Crystal  Symmetry  Method  Remark  Result
Pt2SeS  P-4m2  HSE06 with spin–orbit coupling  -  intrinsic electrical conductivity in the a direction divided by the relaxation time at 900 K 0.0025 ×10¹⁸ per Ω m s; c-axis electrical conductivity per relaxation time σ/τ of the undoped material at 900 K 0.0033 ×10¹⁸ per Ω m s
MoW3Te2Se6  P-6m2, hexagonal  r²SCAN with spin–orbit coupling  The undoped crystal's own electrons and holes change the coefficient by 10 μV/K or more up to 10¹⁸ per cm³ at 600 K and up to 10¹⁹ at 900 K, and the second set's often at heavier doping and lower temperature too. Those values, of which some even have their sign reversed, hang on the gap, and on giving electrons and holes the same relaxation time. r2SCAN usually makes a gap too narrow. HSE06 gives these bands a gap of 1.08 eV  intrinsic electrical conductivity in the a direction divided by the relaxation time at 600 K 0.0088 ×10¹⁸ per Ω m s; intrinsic electrical conductivity in the a direction divided by the relaxation time at 900 K 0.20 ×10¹⁸ per Ω m s
InAgTe2  Pna21, orthorhombic  r²SCAN with spin–orbit coupling  The undoped crystal's own electrons and holes change the coefficient by 10 μV/K or more up to 10¹⁸ per cm³ at 600 K and up to 10¹⁹ at 900 K, and the second set's often at heavier doping and lower temperature too. Those values, of which some even have their sign reversed, hang on the gap, and on giving electrons and holes the same relaxation time. r2SCAN usually makes a gap too narrow. HSE06 gives these bands a gap of 0.85 eV  σ/τ (undoped, 300 K) 7.7e-05 ×10¹⁸ per Ω m s; σ/τ (undoped, 600 K) 0.024 ×10¹⁸ per Ω m s; σ/τ (undoped, 900 K) 0.20 ×10¹⁸ per Ω m s
AuP  Imma, orthorhombic  r²SCAN with spin–orbit coupling  The undoped crystal's own electrons and holes change the coefficient by 10 μV/K or more up to 10¹⁸ per cm³ at 600 K and up to 10¹⁹ at 900 K, and the second set's often at heavier doping and lower temperature too. Those values hang on the gap, and on giving electrons and holes the same relaxation time. r2SCAN usually makes a gap too narrow. HSE06 gives these bands a gap of 1.19 eV  σ/τ (undoped, 600 K) 0.0075 ×10¹⁸ per Ω m s; σ/τ (undoped, 900 K) 0.16 ×10¹⁸ per Ω m s
Sr3GeO  Imma, orthorhombic  r²SCAN with spin–orbit coupling  The undoped crystal's own electrons and holes change the coefficient by 10 μV/K or more up to 10¹⁸ per cm³ at 600 K and up to 10¹⁹ at 900 K, and the second set's often at heavier doping and lower temperature too. Those values hang on the gap, and on giving electrons and holes the same relaxation time. r2SCAN usually makes a gap too narrow. HSE06 gives these bands a gap of 0.56 eV  intrinsic electrical conductivity in the a direction divided by the relaxation time at 300 K 0.00043 ×10¹⁸ per Ω m s; intrinsic electrical conductivity in the a direction divided by the relaxation time at 600 K 0.066 ×10¹⁸ per Ω m s; intrinsic electrical conductivity in the a direction divided by the relaxation time at 900 K 0.47 ×10¹⁸ per Ω m s; undoped electrical conductivity over relaxation time along the b axis at 300 K 0.00035 ×10¹⁸ per Ω m s; undoped electrical conductivity over relaxation time along the b axis at 600 K 0.058 ×10¹⁸ per Ω m s; undoped electrical conductivity over relaxation time along the b axis at 900 K 0.44 ×10¹⁸ per Ω m s
MgAgAs-type PdErSb  -  HSE06  -  σ/τ (undoped, 300 K) 0.0016 ×10¹⁸ per Ω m s; σ/τ (undoped, 600 K) 0.25 ×10¹⁸ per Ω m s; σ/τ (undoped, 900 K) 1.6 ×10¹⁸ per Ω m s
SnGaBa2P  P21/m, monoclinic  HSE06 with spin–orbit coupling  -  smallest principal value of intrinsic σ/τ at 300 K 0.0065 ×10¹⁸ per Ω m s; smallest principal value of intrinsic σ/τ at 600 K 0.19 ×10¹⁸ per Ω m s; smallest principal value of intrinsic σ/τ at 900 K 0.69 ×10¹⁸ per Ω m s
In2BaTe4  Cccm, orthorhombic  HSE06 with spin–orbit coupling  -  σ/τ (undoped, 900 K) 0.00087 ×10¹⁸ per Ω m s
Ca2Ba2Sb2S  I4/mmm, tetragonal  HSE06 with spin–orbit coupling  -  σ/τ (undoped, 600 K) 0.00074 ×10¹⁸ per Ω m s; σ/τ (undoped, 900 K) 0.023 ×10¹⁸ per Ω m s
Zn2Sn2Sb3P  C2  r²SCAN with spin–orbit coupling  The undoped crystal's own electrons and holes change the coefficient by 10 μV/K or more up to 10¹⁹ per cm³ at 600 K and up to 10¹⁹ at 900 K, and the second set's often at heavier doping and lower temperature too. Those values, of which some even have their sign reversed, hang on the gap, and on giving electrons and holes the same relaxation time. r2SCAN usually makes a gap too narrow. HSE06 gives these bands a gap of 0.55 eV  conductivity-to-relaxation-time ratio (undoped, most conductive direction, 300 K) 0.022 ×10¹⁸ per Ω m s; conductivity-to-relaxation-time ratio (undoped, most conductive direction, 600 K) 0.53 ×10¹⁸ per Ω m s; conductivity-to-relaxation-time ratio (undoped, most conductive direction, 900 K) 2.0 ×10¹⁸ per Ω m s; undoped σ/τ along the second-best conducting axis at 300 K 0.014 ×10¹⁸ per Ω m s; undoped σ/τ along the second-best conducting axis at 600 K 0.35 ×10¹⁸ per Ω m s; undoped σ/τ along the second-best conducting axis at 900 K 1.5 ×10¹⁸ per Ω m s
half-Heusler YPdBi  F-43m  HSE06 with spin–orbit coupling  -  σ/τ (undoped, 300 K) 0.35 ×10¹⁸ per Ω m s; σ/τ (undoped, 600 K) 2.5 ×10¹⁸ per Ω m s; σ/τ (undoped, 900 K) 6.0 ×10¹⁸ per Ω m s
Al5P3Se3  Pmm2, orthorhombic  HSE06 with spin–orbit coupling  -  σ/τ (undoped, 900 K) 0.00024 ×10¹⁸ per Ω m s
TaCl4  C2/m, monoclinic  r²SCAN with spin–orbit coupling  The undoped crystal's own electrons and holes change the coefficient by 10 μV/K or more up to 10¹⁹ per cm³ at 900 K, and the second set's often at heavier doping and lower temperature too. Those values, of which some even have their sign reversed, hang on the gap, and on giving electrons and holes the same relaxation time. r2SCAN usually makes a gap too narrow. HSE06 gives these bands a gap of 2.09 eV; The holes are so heavy that they may hop rather than move in bands, which the calculation assumes  σ/τ (undoped, 900 K) 0.0023 ×10¹⁸ per Ω m s
InYBa2Te5  Cmc21, orthorhombic  HSE06 with spin–orbit coupling  -  intrinsic electrical conductivity in the a direction divided by the relaxation time at 600 K 8.5e-05 ×10¹⁸ per Ω m s; intrinsic electrical conductivity in the a direction divided by the relaxation time at 900 K 0.0070 ×10¹⁸ per Ω m s; undoped electrical conductivity over relaxation time along the b axis at 600 K 2.6e-05 ×10¹⁸ per Ω m s; undoped electrical conductivity over relaxation time along the b axis at 900 K 0.0017 ×10¹⁸ per Ω m s; c-axis electrical conductivity per relaxation time σ/τ of the undoped material at 600 K 5.1e-05 ×10¹⁸ per Ω m s; c-axis electrical conductivity per relaxation time σ/τ of the undoped material at 900 K 0.0039 ×10¹⁸ per Ω m s
Au2PtF6  P21/c, monoclinic  r²SCAN with spin–orbit coupling  The undoped crystal's own electrons and holes change the coefficient by 10 μV/K or more up to 10¹⁹ per cm³ at 600 K and up to 10²⁰ at 900 K, and the second set's often at heavier doping and lower temperature too. Those values hang on the gap, and on giving electrons and holes the same relaxation time. r2SCAN usually makes a gap too narrow. HSE06 gives these bands a gap of 1.52 eV  smallest principal value of intrinsic σ/τ at 300 K 5.3e-06 ×10¹⁸ per Ω m s; smallest principal value of intrinsic σ/τ at 600 K 0.0046 ×10¹⁸ per Ω m s; smallest principal value of intrinsic σ/τ at 900 K 0.049 ×10¹⁸ per Ω m s
Sr4CN4  Pnma, orthorhombic  r²SCAN with spin–orbit coupling  The undoped crystal's own electrons and holes change the coefficient by 10 μV/K or more up to 10¹⁸ per cm³ at 900 K, and the second set's often at heavier doping and lower temperature too. Those values hang on the gap, and on giving electrons and holes the same relaxation time. r2SCAN usually makes a gap too narrow; The holes are so heavy that they may hop rather than move in bands, which the calculation assumes  σ/τ (undoped, 900 K) 0.0010 ×10¹⁸ per Ω m s
Ca4N2S  Cmcm, orthorhombic  r²SCAN with spin–orbit coupling  -  intrinsic electrical conductivity in the a direction divided by the relaxation time at 900 K 0.0019 ×10¹⁸ per Ω m s; undoped electrical conductivity over relaxation time along the b axis at 900 K 0.0012 ×10¹⁸ per Ω m s; c-axis electrical conductivity per relaxation time σ/τ of the undoped material at 900 K 0.00085 ×10¹⁸ per Ω m s
RhSbP  P21/c, monoclinic  r²SCAN with spin–orbit coupling  The undoped crystal's own electrons and holes change the coefficient by 10 μV/K or more up to 10¹⁸ per cm³ at 600 K and up to 10¹⁹ at 900 K, and the second set's often at heavier doping and lower temperature too. Those values hang on the gap, and on giving electrons and holes the same relaxation time. r2SCAN usually makes a gap too narrow. HSE06 gives these bands a gap of 0.71 eV  σ/τ (undoped, 300 K) 0.00019 ×10¹⁸ per Ω m s; σ/τ (undoped, 600 K) 0.089 ×10¹⁸ per Ω m s; σ/τ (undoped, 900 K) 0.95 ×10¹⁸ per Ω m s
NiP  Pbca  r²SCAN with spin–orbit coupling  The undoped crystal's own electrons and holes change the coefficient by 10 μV/K or more up to 10²¹ per cm³ at 300 K, up to 10²¹ at 600 K and up to 10²¹ at 900 K, and the second set's often at heavier doping and lower temperature too. Those values, of which some even have their sign reversed, hang on the overlap, and on giving electrons and holes the same relaxation time. r2SCAN can close a real gap. HSE06 gives these bands no gap  intrinsic electrical conductivity in the a direction divided by the relaxation time at 300 K 120 ×10¹⁸ per Ω m s; intrinsic electrical conductivity in the a direction divided by the relaxation time at 600 K 130 ×10¹⁸ per Ω m s; intrinsic electrical conductivity in the a direction divided by the relaxation time at 900 K 140 ×10¹⁸ per Ω m s; undoped electrical conductivity over relaxation time along the b axis at 300 K 160 ×10¹⁸ per Ω m s; undoped electrical conductivity over relaxation time along the b axis at 600 K 170 ×10¹⁸ per Ω m s; undoped electrical conductivity over relaxation time along the b axis at 900 K 190 ×10¹⁸ per Ω m s
wurtzite-stannite SnHgAg2S4  -  r²SCAN with spin–orbit coupling  The undoped crystal's own electrons and holes change the coefficient by 10 μV/K or more up to 10¹⁹ per cm³ at 600 K and up to 10¹⁹ at 900 K, and the second set's often at heavier doping and lower temperature too. Those values, of which some even have their sign reversed, hang on the gap, and on giving electrons and holes the same relaxation time. r2SCAN usually makes a gap too narrow. HSE06 gives these bands a gap of 1.04 eV  intrinsic electrical conductivity in the a direction divided by the relaxation time at 300 K 0.0011 ×10¹⁸ per Ω m s; intrinsic electrical conductivity in the a direction divided by the relaxation time at 600 K 0.11 ×10¹⁸ per Ω m s; intrinsic electrical conductivity in the a direction divided by the relaxation time at 900 K 0.65 ×10¹⁸ per Ω m s; undoped electrical conductivity over relaxation time along the b axis at 300 K 0.00079 ×10¹⁸ per Ω m s; undoped electrical conductivity over relaxation time along the b axis at 600 K 0.087 ×10¹⁸ per Ω m s; undoped electrical conductivity over relaxation time along the b axis at 900 K 0.52 ×10¹⁸ per Ω m s
YSe2  P21/c, monoclinic  r²SCAN with spin–orbit coupling  The undoped crystal's own electrons and holes change the coefficient by 10 μV/K or more up to 10¹⁹ per cm³ at 600 K and up to 10¹⁹ at 900 K, and the second set's often at heavier doping and lower temperature too. Those values hang on the gap, and on giving electrons and holes the same relaxation time. r2SCAN usually makes a gap too narrow. HSE06 gives these bands a gap of 0.54 eV  smallest principal value of intrinsic σ/τ at 300 K 0.0056 ×10¹⁸ per Ω m s; smallest principal value of intrinsic σ/τ at 600 K 0.17 ×10¹⁸ per Ω m s; smallest principal value of intrinsic σ/τ at 900 K 0.60 ×10¹⁸ per Ω m s
SnCu4P10  R3m, rhombohedral  HSE06 with spin–orbit coupling  -  σ/τ (undoped, 600 K) 0.00018 ×10¹⁸ per Ω m s; σ/τ (undoped, 900 K) 0.014 ×10¹⁸ per Ω m s
AlCuGeTe4  I-4, tetragonal  HSE06 with spin–orbit coupling  -  σ/τ (undoped, 300 K) 1.5e-05 ×10¹⁸ per Ω m s; σ/τ (undoped, 600 K) 0.011 ×10¹⁸ per Ω m s; σ/τ (undoped, 900 K) 0.13 ×10¹⁸ per Ω m s
Cu3AsS4  I-42m  HSE06 with spin–orbit coupling  -  intrinsic electrical conductivity in the a direction divided by the relaxation time at 600 K 0.0082 ×10¹⁸ per Ω m s; intrinsic electrical conductivity in the a direction divided by the relaxation time at 900 K 0.16 ×10¹⁸ per Ω m s; c-axis electrical conductivity per relaxation time σ/τ of the undoped material at 600 K 0.0065 ×10¹⁸ per Ω m s; c-axis electrical conductivity per relaxation time σ/τ of the undoped material at 900 K 0.12 ×10¹⁸ per Ω m s
TiLa3P5  P63/mcm, hexagonal  r²SCAN with spin–orbit coupling  The undoped crystal's own electrons and holes change the coefficient by 10 μV/K or more up to 10²¹ per cm³ at 300 K, up to 10²¹ at 600 K and up to 10²¹ at 900 K, and the second set's often at heavier doping and lower temperature too. Those values hang on the overlap, and on giving electrons and holes the same relaxation time. r2SCAN can close a real gap. HSE06 gives these bands no gap  σ/τ (undoped, 300 K) 230 ×10¹⁸ per Ω m s; σ/τ (undoped, 600 K) 220 ×10¹⁸ per Ω m s; σ/τ (undoped, 900 K) 220 ×10¹⁸ per Ω m s
AlGa2AsTe3  Cm, monoclinic  r²SCAN with spin–orbit coupling  The undoped crystal's own electrons and holes change the coefficient by 10 μV/K or more up to 10¹⁹ per cm³ at 600 K and up to 10¹⁹ at 900 K, and the second set's often at heavier doping and lower temperature too. Those values, of which some even have their sign reversed, hang on the gap, and on giving electrons and holes the same relaxation time. r2SCAN usually makes a gap too narrow. HSE06 gives these bands a gap of 0.75 eV  conductivity-to-relaxation-time ratio (undoped, most conductive direction, 300 K) 0.00085 ×10¹⁸ per Ω m s; conductivity-to-relaxation-time ratio (undoped, most conductive direction, 600 K) 0.17 ×10¹⁸ per Ω m s; conductivity-to-relaxation-time ratio (undoped, most conductive direction, 900 K) 1.4 ×10¹⁸ per Ω m s; undoped σ/τ along the second-best conducting axis at 300 K 0.00066 ×10¹⁸ per Ω m s; undoped σ/τ along the second-best conducting axis at 600 K 0.13 ×10¹⁸ per Ω m s; undoped σ/τ along the second-best conducting axis at 900 K 0.98 ×10¹⁸ per Ω m s
Sr2BaAsN  P4/mmm, tetragonal  r²SCAN with spin–orbit coupling  The undoped crystal's own electrons and holes change the coefficient by 10 μV/K or more up to 10¹⁹ per cm³ at 300 K, up to 10²⁰ at 600 K and up to 10²⁰ at 900 K, and the second set's often at heavier doping and lower temperature too. Those values, of which some even have their sign reversed, hang on the gap, and on giving electrons and holes the same relaxation time. r2SCAN usually makes a gap too narrow. HSE06 gives these bands a gap of 0.50 eV  intrinsic electrical conductivity in the a direction divided by the relaxation time at 300 K 0.13 ×10¹⁸ per Ω m s; intrinsic electrical conductivity in the a direction divided by the relaxation time at 600 K 0.91 ×10¹⁸ per Ω m s; intrinsic electrical conductivity in the a direction divided by the relaxation time at 900 K 2.4 ×10¹⁸ per Ω m s; c-axis electrical conductivity per relaxation time σ/τ of the undoped material at 300 K 0.62 ×10¹⁸ per Ω m s; c-axis electrical conductivity per relaxation time σ/τ of the undoped material at 600 K 3.3 ×10¹⁸ per Ω m s; c-axis electrical conductivity per relaxation time σ/τ of the undoped material at 900 K 8.0 ×10¹⁸ per Ω m s
Ag2GeSe2S  Cmc21, orthorhombic  r²SCAN with spin–orbit coupling  The undoped crystal's own electrons and holes change the coefficient by 10 μV/K or more up to 10¹⁸ per cm³ at 600 K and up to 10¹⁹ at 900 K, and the second set's often at heavier doping and lower temperature too. Those values, of which some even have their sign reversed, hang on the gap, and on giving electrons and holes the same relaxation time. r2SCAN usually makes a gap too narrow. HSE06 gives these bands a gap of 1.05 eV  c-axis electrical conductivity per relaxation time σ/τ of the undoped material at 300 K 0.00019 ×10¹⁸ per Ω m s; c-axis electrical conductivity per relaxation time σ/τ of the undoped material at 600 K 0.051 ×10¹⁸ per Ω m s; c-axis electrical conductivity per relaxation time σ/τ of the undoped material at 900 K 0.41 ×10¹⁸ per Ω m s
GeAs4Te7  P-3m1  r²SCAN with spin–orbit coupling  The undoped crystal's own electrons and holes change the coefficient by 10 μV/K or more up to 10¹⁸ per cm³ at 300 K, up to 10¹⁹ at 600 K and up to 10²⁰ at 900 K, and the second set's often at heavier doping and lower temperature too. Those values, of which some even have their sign reversed, hang on the gap, and on giving electrons and holes the same relaxation time. r2SCAN usually makes a gap too narrow  σ/τ (undoped, 300 K) 0.15 ×10¹⁸ per Ω m s
Cu3AsSe2S2  Fmm2, orthorhombic  r²SCAN with spin–orbit coupling  The undoped crystal's own electrons and holes change the coefficient by 10 μV/K or more up to 10²¹ per cm³ at 300 K, up to 10²¹ at 600 K and up to 10²¹ at 900 K, and the second set's often at heavier doping and lower temperature too. Those values hang on the overlap, and on giving electrons and holes the same relaxation time. r2SCAN can close a real gap  σ/τ (undoped, 300 K) 33 ×10¹⁸ per Ω m s; σ/τ (undoped, 600 K) 37 ×10¹⁸ per Ω m s; σ/τ (undoped, 900 K) 43 ×10¹⁸ per Ω m s
CaIn2As2  R-3m  HSE06 with spin–orbit coupling  -  intrinsic electrical conductivity in the a direction divided by the relaxation time at 300 K 8e-05 ×10¹⁸ per Ω m s; intrinsic electrical conductivity in the a direction divided by the relaxation time at 600 K 0.017 ×10¹⁸ per Ω m s; intrinsic electrical conductivity in the a direction divided by the relaxation time at 900 K 0.14 ×10¹⁸ per Ω m s; c-axis electrical conductivity per relaxation time σ/τ of the undoped material at 600 K 0.050 ×10¹⁸ per Ω m s; c-axis electrical conductivity per relaxation time σ/τ of the undoped material at 900 K 0.40 ×10¹⁸ per Ω m s
wurtzite-stannite HgCu2SiS4  -  r²SCAN with spin–orbit coupling  The undoped crystal's own electrons and holes change the coefficient by 10 μV/K or more up to 10¹⁸ per cm³ at 600 K and up to 10¹⁹ at 900 K, and the second set's often at heavier doping and lower temperature too. Those values, of which some even have their sign reversed, hang on the gap, and on giving electrons and holes the same relaxation time. r2SCAN usually makes a gap too narrow. HSE06 gives these bands a gap of 1.64 eV  σ/τ (undoped, 600 K) 0.0043 ×10¹⁸ per Ω m s; σ/τ (undoped, 900 K) 0.087 ×10¹⁸ per Ω m s